| compound | symmetry | case | theory | binding energy (BE) of one additional P atom [eV] | excess volume of the cell with one added P atom over the pristine cell [Å3] | change in the cell's net magnetic moment due to a single phosphorus interstitial [μ_B] |
|---|---|---|---|---|---|---|
| MgCd₃Te₄ | Amm2 | P at an interstitial site (Pᵢ) | r2SCAN+rVV10 | -2.45 | 19.7 | 1 |